Calculated properties

Within r²SCAN, rhombohedral lanthanum formate (R3m, no. 160) is found to have a mean Bader charge (La) of 2.34 e, a mean Bader charge (H) of 0.11 e, a mean Bader charge (C) of 1.69 e and a mean Bader charge (O) of -1.29 e.
Within r²SCAN, tetragonal Sr2ScPd3As4 (P-4m2, no. 115) is found to have a mean Bader charge (Sr) of 1.43 e, a mean Bader charge (Sc) of 1.57 e, a mean Bader charge (Pd) of -0.51 e and a mean Bader charge (As) of -0.73 e.
orthorhombic NaMgIrO4 (Imma, no. 74) was studied in r²SCAN, where its mean Bader charge (Na) equals 0.88 e, its mean Bader charge (Mg) equals 1.76 e, its mean Bader charge (Ir) equals 2.00 e and its mean Bader charge (O) equals -1.16 e.
cubic Ba6Bi2ON (Fm-3m, no. 225) was studied in r2SCAN+rVV10, where its mean Bader charge (Ba) equals 1.20 e, its mean Bader charge (Bi) equals -1.91 e, its mean Bader charge (O) equals -1.50 e and its mean Bader charge (N) equals -1.88 e.
Within r2SCAN+rVV10, rhombohedral La8Ir3PTe4 (R-3m, no. 166) is found to have a mean Bader charge (La) of 1.55 e, a mean Bader charge (Ir) of -1.88 e, a mean Bader charge (P) of -1.75 e and a mean Bader charge (Te) of -1.26 e.
monoclinic Ba6Au3Ge (P2_1/m, no. 11) was studied in r²SCAN, where its mean Bader charge (Ba) equals 1.10 e, its mean Bader charge (Au) equals -1.54 e and its mean Bader charge (Ge) equals -2.00 e.
orthorhombic CsMgPuTe3 (Cmcm, no. 63) was studied in r2SCAN+rVV10, where its mean Bader charge (Cs) equals 0.79 e, its mean Bader charge (Mg) equals 1.59 e, its mean Bader charge (Pu) equals 1.60 e and its mean Bader charge (Te) equals -1.33 e.
tetragonal TiRh2Cu (P4/mmm, no. 123) was studied in r²SCAN, where its mean Bader charge (Ti) equals 1.53 e, its mean Bader charge (Rh) equals -0.74 e and its mean Bader charge (Cu) equals -0.06 e.